{"compound": "ZnIr4Rh5", "space_group": "P4/mmm, #123", "method": "r²SCAN", "energy above the convex hull [meV atom⁻¹]": 31, "energy of cohesion [eV atom⁻¹]": 5.80, "electronic density of states at the Fermi level N(EF) [per eV per atom]": 1.04, "band-structure Sommerfeld coefficient γ_band [mJ/(mol K²)]": 24.5, "ρ [g cm⁻³]": 16.16, "E_form (SOC) [eV atom⁻¹]": -0.089}
{"compound": "PtHfY", "space_group": "P4/nmm, #129", "method": "r²SCAN", "energy above the convex hull [meV atom⁻¹]": 36, "energy of cohesion [eV atom⁻¹]": 6.33, "electronic density of states at the Fermi level N(EF) [per eV per atom]": 0.95, "band-structure Sommerfeld coefficient γ_band [mJ/(mol K²)]": 6.72, "ρ [g cm⁻³]": 10.76, "E_form (SOC) [eV atom⁻¹]": -0.947}
{"compound": "Sn2Pd3Ni3", "space_group": "Pmmm, #47", "method": "r²SCAN", "energy above the convex hull [meV atom⁻¹]": 63, "energy of cohesion [eV atom⁻¹]": 4.36, "electronic density of states at the Fermi level N(EF) [per eV per atom]": 0.39, "band-structure Sommerfeld coefficient γ_band [mJ/(mol K²)]": 7.44, "ρ [g cm⁻³]": 10.6, "E_form (SOC) [eV atom⁻¹]": -0.265}
{"compound": "Zr3CaN4", "space_group": "P63/mmc, #194", "method": "r²SCAN", "energy above the convex hull [meV atom⁻¹]": 19, "energy of cohesion [eV atom⁻¹]": 6.64, "electronic density of states at the Fermi level N(EF) [per eV per atom]": 0.21, "band-structure Sommerfeld coefficient γ_band [mJ/(mol K²)]": 3.92, "ρ [g cm⁻³]": 6.08}
{"compound": "AgRu2Y3", "space_group": "P4/mmm, #123", "method": "r²SCAN", "energy above the convex hull [meV atom⁻¹]": 0.0, "energy of cohesion [eV atom⁻¹]": 5.01, "electronic density of states at the Fermi level N(EF) [per eV per atom]": 0.46, "band-structure Sommerfeld coefficient γ_band [mJ/(mol K²)]": 6.48, "ρ [g cm⁻³]": 7.60}
{"compound": "Au2Rh3Ca8", "space_group": "Cmmm, #65", "method": "r²SCAN", "energy above the convex hull [meV atom⁻¹]": 57, "energy of cohesion [eV atom⁻¹]": 3.53, "electronic density of states at the Fermi level N(EF) [per eV per atom]": 0.31, "band-structure Sommerfeld coefficient γ_band [mJ/(mol K²)]": 9.6, "ρ [g cm⁻³]": 4.95, "E_form (SOC) [eV atom⁻¹]": -0.464}
{"compound": "PdIrRh6", "space_group": "P4/mmm, #123", "method": "r²SCAN", "energy above the convex hull [meV atom⁻¹]": 31, "energy of cohesion [eV atom⁻¹]": 5.46, "electronic density of states at the Fermi level N(EF) [per eV per atom]": 1.12, "band-structure Sommerfeld coefficient γ_band [mJ/(mol K²)]": 21.12, "ρ [g cm⁻³]": 13.67, "E_form (SOC) [eV atom⁻¹]": 0.015}
{"compound": "Cu6KCl12", "space_group": "R-3, #148", "method": "r2SCAN+U+rVV10", "energy above the convex hull [meV atom⁻¹]": 28, "electronic density of states at the Fermi level N(EF) [per eV per atom]": 0.49, "band-structure Sommerfeld coefficient γ_band [mJ/(mol K²)]": 21.8, "ρ [g cm⁻³]": 3.32}
{"compound": "Ni6Sc12Ge", "space_group": "Im-3, #204", "method": "r²SCAN", "energy above the convex hull [meV atom⁻¹]": 31, "energy of cohesion [eV atom⁻¹]": 4.63, "electronic density of states at the Fermi level N(EF) [per eV per atom]": 1.15, "band-structure Sommerfeld coefficient γ_band [mJ/(mol K²)]": 51.7, "ρ [g cm⁻³]": 4.48}
{"compound": "ZnRh5Mn2B2", "space_group": "P4/mbm, #127", "method": "r²SCAN", "energy above the convex hull [meV atom⁻¹]": 0.0, "energy of cohesion [eV atom⁻¹]": 5.29, "electronic density of states at the Fermi level N(EF) [per eV per atom]": 0.32, "band-structure Sommerfeld coefficient γ_band [mJ/(mol K²)]": 7.5, "ρ [g cm⁻³]": 9.50}
{"compound": "Mg4AgAu5", "space_group": "P4/mmm", "method": "r²SCAN", "energy above the convex hull [meV atom⁻¹]": 6, "energy of cohesion [eV atom⁻¹]": 3.19, "electronic density of states at the Fermi level N(EF) [per eV per atom]": 0.26, "band-structure Sommerfeld coefficient γ_band [mJ/(mol K²)]": 6.2, "ρ [g cm⁻³]": 11.3, "E_form (SOC) [eV atom⁻¹]": -0.507}
{"compound": "TiTe (titanium monotelluride)", "space_group": "Pnma, #62", "method": "r²SCAN", "energy above the convex hull [meV atom⁻¹]": 42, "energy of cohesion [eV atom⁻¹]": 4.26, "electronic density of states at the Fermi level N(EF) [per eV per atom]": 0.54, "band-structure Sommerfeld coefficient γ_band [mJ/(mol K²)]": 2.56, "ρ [g cm⁻³]": 6.48, "E_form (SOC) [eV atom⁻¹]": -0.769}
{"compound": "Ni9VSc2", "space_group": "P4/mmm, #123", "method": "r²SCAN", "energy above the convex hull [meV atom⁻¹]": 11, "energy of cohesion [eV atom⁻¹]": 4.88, "electronic density of states at the Fermi level N(EF) [per eV per atom]": 0.39, "band-structure Sommerfeld coefficient γ_band [mJ/(mol K²)]": 11.0, "ρ [g cm⁻³]": 7.83}
{"compound": "ZnAuNiSc", "space_group": "F-43m, #216", "method": "r²SCAN", "energy above the convex hull [meV atom⁻¹]": 116, "energy of cohesion [eV atom⁻¹]": 3.86, "electronic density of states at the Fermi level N(EF) [per eV per atom]": 0.50, "band-structure Sommerfeld coefficient γ_band [mJ/(mol K²)]": 4.72, "ρ [g cm⁻³]": 9.83, "E_form (SOC) [eV atom⁻¹]": -0.482}
{"compound": "Au3Sr3Ba", "space_group": "Cmcm, #63", "method": "r²SCAN", "energy above the convex hull [meV atom⁻¹]": 74, "energy of cohesion [eV atom⁻¹]": 3.18, "electronic density of states at the Fermi level N(EF) [per eV per atom]": 0.73, "band-structure Sommerfeld coefficient γ_band [mJ/(mol K²)]": 11.97, "ρ [g cm⁻³]": 6.28, "E_form (SOC) [eV atom⁻¹]": -0.648}
{"compound": "IrHf3Si3", "space_group": "C2/m, #12", "method": "r²SCAN", "energy above the convex hull [meV atom⁻¹]": 44, "energy of cohesion [eV atom⁻¹]": 6.69, "electronic density of states at the Fermi level N(EF) [per eV per atom]": 0.42, "band-structure Sommerfeld coefficient γ_band [mJ/(mol K²)]": 6.93, "ρ [g cm⁻³]": 11.6, "E_form (SOC) [eV atom⁻¹]": -0.944}
{"compound": "Ru5WV2", "space_group": "Pbam, #55", "method": "r²SCAN", "energy above the convex hull [meV atom⁻¹]": 60, "energy of cohesion [eV atom⁻¹]": 6.25, "electronic density of states at the Fermi level N(EF) [per eV per atom]": 0.46, "band-structure Sommerfeld coefficient γ_band [mJ/(mol K²)]": 8.64, "ρ [g cm⁻³]": 11.72, "E_form (SOC) [eV atom⁻¹]": -0.145}
{"compound": "PtIrWV", "space_group": "Pmmm, #47", "method": "r²SCAN", "energy above the convex hull [meV atom⁻¹]": 61, "energy of cohesion [eV atom⁻¹]": 6.79, "electronic density of states at the Fermi level N(EF) [per eV per atom]": 0.49, "band-structure Sommerfeld coefficient γ_band [mJ/(mol K²)]": 4.64, "ρ [g cm⁻³]": 17.91, "E_form (SOC) [eV atom⁻¹]": -0.423}
{"compound": "GaCa2Si", "space_group": "P21/m, #11", "method": "r²SCAN", "energy above the convex hull [meV atom⁻¹]": 11, "energy of cohesion [eV atom⁻¹]": 3.51, "electronic density of states at the Fermi level N(EF) [per eV per atom]": 0.37, "band-structure Sommerfeld coefficient γ_band [mJ/(mol K²)]": 3.48, "ρ [g cm⁻³]": 2.95}
{"compound": "Al2RhRu", "space_group": "Fm-3m, #225", "method": "r²SCAN", "energy above the convex hull [meV atom⁻¹]": 0.0, "energy of cohesion [eV atom⁻¹]": 5.72, "electronic density of states at the Fermi level N(EF) [per eV per atom]": 0.25, "band-structure Sommerfeld coefficient γ_band [mJ/(mol K²)]": 2.32, "ρ [g cm⁻³]": 8.13}
{"compound": "Cu2NiBa2", "space_group": "R-3m, #166", "method": "r2SCAN+rVV10", "energy above the convex hull [meV atom⁻¹]": 52, "energy of cohesion [eV atom⁻¹]": 3.49, "electronic density of states at the Fermi level N(EF) [per eV per atom]": 1.07, "band-structure Sommerfeld coefficient γ_band [mJ/(mol K²)]": 12.55, "ρ [g cm⁻³]": 5.51}
{"compound": "SnPtRh2", "space_group": "P4/mmm, #123", "method": "r²SCAN", "energy above the convex hull [meV atom⁻¹]": 6, "energy of cohesion [eV atom⁻¹]": 5.29, "electronic density of states at the Fermi level N(EF) [per eV per atom]": 0.73, "band-structure Sommerfeld coefficient γ_band [mJ/(mol K²)]": 6.88, "ρ [g cm⁻³]": 13.95, "E_form (SOC) [eV atom⁻¹]": -0.320}
{"compound": "TaTi3", "space_group": "Imm2, #44", "method": "r²SCAN", "energy above the convex hull [meV atom⁻¹]": 77, "energy of cohesion [eV atom⁻¹]": 5.43, "electronic density of states at the Fermi level N(EF) [per eV per atom]": 1.05, "band-structure Sommerfeld coefficient γ_band [mJ/(mol K²)]": 9.88, "ρ [g cm⁻³]": 7.67, "E_form (SOC) [eV atom⁻¹]": 0.072}
{"compound": "HfIn3Y3Te8", "space_group": "R-3m, #166", "method": "r2SCAN+rVV10", "energy above the convex hull [meV atom⁻¹]": 33, "energy of cohesion [eV atom⁻¹]": 4.27, "electronic density of states at the Fermi level N(EF) [per eV per atom]": 0.05, "band-structure Sommerfeld coefficient γ_band [mJ/(mol K²)]": 2.0, "ρ [g cm⁻³]": 5.89, "E_form (SOC) [eV atom⁻¹]": -1.083}
{"compound": "Y5S4", "space_group": "R-3m, #166", "method": "r²SCAN", "energy above the convex hull [meV atom⁻¹]": 24, "energy of cohesion [eV atom⁻¹]": 5.60, "electronic density of states at the Fermi level N(EF) [per eV per atom]": 0.52, "band-structure Sommerfeld coefficient γ_band [mJ/(mol K²)]": 11.07, "ρ [g cm⁻³]": 4.63}
{"compound": "GaRhCu2", "space_group": "P4/mmm, #123", "method": "r²SCAN", "energy above the convex hull [meV atom⁻¹]": 33, "energy of cohesion [eV atom⁻¹]": 4.35, "electronic density of states at the Fermi level N(EF) [per eV per atom]": 0.20, "band-structure Sommerfeld coefficient γ_band [mJ/(mol K²)]": 1.92, "ρ [g cm⁻³]": 9.84}
{"compound": "BaGa2Sn", "space_group": "Pnma", "method": "r²SCAN", "energy above the convex hull [meV atom⁻¹]": 67, "energy of cohesion [eV atom⁻¹]": 3.26, "electronic density of states at the Fermi level N(EF) [per eV per atom]": 0.27, "band-structure Sommerfeld coefficient γ_band [mJ/(mol K²)]": 2.56, "ρ [g cm⁻³]": 6.01, "E_form (SOC) [eV atom⁻¹]": -0.512}
{"compound": "Zn4AuMg", "space_group": "F-43m, #216", "method": "r²SCAN", "energy above the convex hull [meV atom⁻¹]": 49, "energy of cohesion [eV atom⁻¹]": 2.00, "electronic density of states at the Fermi level N(EF) [per eV per atom]": 0.37, "band-structure Sommerfeld coefficient γ_band [mJ/(mol K²)]": 5.22, "ρ [g cm⁻³]": 8.79, "E_form (SOC) [eV atom⁻¹]": -0.165}
{"compound": "NaLiUSe3", "space_group": "C2/m", "method": "r²SCAN", "energy above the convex hull [meV atom⁻¹]": 6, "energy of cohesion [eV atom⁻¹]": 4.16, "electronic density of states at the Fermi level N(EF) [per eV per atom]": 0.14, "band-structure Sommerfeld coefficient γ_band [mJ/(mol K²)]": 1.98, "ρ [g cm⁻³]": 5.64, "E_form (SOC) [eV atom⁻¹]": -1.547}
{"compound": "Ta4AlS8", "space_group": "P63/mmc, #194", "method": "r²SCAN", "energy above the convex hull [meV atom⁻¹]": 0.0, "energy of cohesion [eV atom⁻¹]": 5.81, "electronic density of states at the Fermi level N(EF) [per eV per atom]": 0.25, "band-structure Sommerfeld coefficient γ_band [mJ/(mol K²)]": 7.7, "ρ [g cm⁻³]": 7.20, "E_form (SOC) [eV atom⁻¹]": -1.257}
{"compound": "C16H8Br4I3S12", "space_group": "P-1", "method": "r2SCAN+rVV10", "energy above the convex hull [meV atom⁻¹]": 249, "energy of cohesion [eV atom⁻¹]": 4.24, "electronic density of states at the Fermi level N(EF) [per eV per atom]": 0.12, "band-structure Sommerfeld coefficient γ_band [mJ/(mol K²)]": 12.5, "ρ [g cm⁻³]": 2.82, "E_form (SOC) [eV atom⁻¹]": 0.166}
{"compound": "GaCu11", "space_group": "Cmmm, #65", "method": "r²SCAN", "energy above the convex hull [meV atom⁻¹]": 4, "energy of cohesion [eV atom⁻¹]": 3.84, "electronic density of states at the Fermi level N(EF) [per eV per atom]": 0.30, "band-structure Sommerfeld coefficient γ_band [mJ/(mol K²)]": 8.6, "ρ [g cm⁻³]": 9.11}